DFT results

We ran r2SCAN+rVV10 on amorphous 86GeO2-14TiO2 (mol%) (remark: a learned potential made the glass) and found that its glass-limit thermal conductivity at 300 K from Cahill's formula is 0.70 W/m-K, its high-T Cahill-Watson-Pohl minimum thermal conductivity is 0.74 W/m-K, its longitudinal wave velocity is 3.83 km/s and its v<sub>T</sub> is 2.26 km/s. We ran r2SCAN+rVV10 on Si<sub>0.29</sub>Sn<sub>0.29</sub>In<sub>0.26</sub>Zn<sub>0.16</sub>O<sub>1.71</sub> glass (remark: a learned potential made the glass) and found that its glass-limit thermal conductivity at 300 K from Cahill's formula is 0.96 W/m-K, its high-T Cahill-Watson-Pohl minimum thermal conductivity is 1.1 W/m-K, its longitudinal wave velocity is 5.22 km/s and its v<sub>T</sub> is 2.69 km/s. We ran r2SCAN+rVV10 on C–H glass (69 at.% C and 31 at.% H, mass density 1.988 g cm⁻³) (remark: a learned potential made the glass) and found that its glass-limit thermal conductivity at 300 K from Cahill's formula is 1.9 W/m-K, its high-T Cahill-Watson-Pohl minimum thermal conductivity is 3.3 W/m-K, its longitudinal wave velocity is 10.3 km/s and its v<sub>T</sub> is 5.71 km/s. When Se<sub>0.9</sub>As<sub>0.1</sub> glass is calculated with r2SCAN+rVV10 (remark: a learned potential made the glass; its conductivities tend to be high), the glass-limit thermal conductivity at 300 K from Cahill's formula is 0.23 W/m-K, the high-T Cahill-Watson-Pohl minimum thermal conductivity is 0.23 W/m-K, the longitudinal wave velocity is 1.97 km/s and the v<sub>T</sub> is 1.07 km/s. We ran r2SCAN+rVV10 on Al<sub>0.49</sub>Si<sub>0.28</sub>Hf<sub>0.23</sub>O<sub>1.755</sub> glass (remark: a learned potential made the glass) and found that its glass-limit thermal conductivity at 300 K from Cahill's formula is 1.1 W/m-K, its high-T Cahill-Watson-Pohl minimum thermal conductivity is 1.3 W/m-K, its longitudinal wave velocity is 5.83 km/s and its v<sub>T</sub> is 3.28 km/s. We ran r2SCAN+rVV10 on Ta<sub>0.36</sub>Bi<sub>0.14</sub>Te<sub>0.5</sub>O<sub>2.11</sub> glass (remark: a learned potential made the glass) and found that its glass-limit thermal conductivity at 300 K from Cahill's formula is 0.62 W/m-K, its high-T Cahill-Watson-Pohl minimum thermal conductivity is 0.66 W/m-K, its longitudinal wave velocity is 3.36 km/s and its v<sub>T</sub> is 1.91 km/s. We ran r2SCAN+rVV10 on Ti<sub>0.65</sub>Ga<sub>0.13</sub>La<sub>0.12</sub>Hf<sub>0.1</sub>O<sub>1.875</sub> glass (remark: a learned potential made the glass) and found that its glass-limit thermal conductivity at 300 K from Cahill's formula is 1.1 W/m-K, its high-T Cahill-Watson-Pohl minimum thermal conductivity is 1.3 W/m-K, its longitudinal wave velocity is 5.67 km/s and its v<sub>T</sub> is 3.06 km/s. When Ga<sub>0.5</sub>Hf<sub>0.5</sub>O<sub>1.75</sub> glass is calculated with r2SCAN+rVV10 (remark: a learned potential made the glass), the glass-limit thermal conductivity at 300 K from Cahill's formula is 0.93 W/m-K, the high-T Cahill-Watson-Pohl minimum thermal conductivity is 1.0 W/m-K, the longitudinal wave velocity is 4.89 km/s and the v<sub>T</sub> is 2.50 km/s.